Computed values

r²SCAN gives PrFe2Si2 (I4/mmm) a net moment without 4f moments of 5.11 μB per formula unit, a magnetisation without 4f moments of 0.71 T and a spin polarisation at Fermi level percent without 4f moments of 6.

HSE06 predicts that YAlO3 (Pnma) has a calculated band gap of 7.35 eV.

r²SCAN predicts that Rh5Pt (Amm2) has an electrons per atom (filled shells, Rh 4d) of 8.1, a band centre from the Fermi level (filled shells, Rh 4d) of -3.10 eV, an electrons per atom (filled shells, Pt 5d) of 8.8 and a band centre from the Fermi level (filled shells, Pt 5d) of -3.99 eV.

r²SCAN gives Li3Ag2Ge3 (Pn-3m) a reflectance (450 nm) of 72 %, a reflectance (550 nm) of 77 %, a reflectance (633 nm) of 77 % and a reflectance (650 nm) of 78 %.

r²SCAN predicts that Ag3IF3 (C2/m) has an energy of formation of -1.00 eV per atom.

r²SCAN predicts that Eu2ZnP2 (Cmc2_1) has an absorption of a small sphere in water (400 to 700 nm) of 6.8 μm²/μm³ and an absorption of a small sphere in water (700 to 1350 nm) of 5.6 μm²/μm³.

r²SCAN predicts that Mn2Al3 (P4_132) (at 600 K) has a frequency below which heat is carried (50%) of 81 cm-1 and a frequency below which heat is carried (90%) of 195 cm-1.

r²SCAN+U gives AgMoF6 (P-1) a field gradient Vzz (Ag) of -3.27 ×10²¹ V/m², a field gradient's asymmetry (Ag) of 0.37, a field gradient Vzz (Mo) of 15.9 ×10²¹ V/m², a field gradient's asymmetry (Mo) of 0.19, a quadrupole coupling size (Mo) of 8.45 MHz and a highest NQR line (Mo) of 2.52 MHz.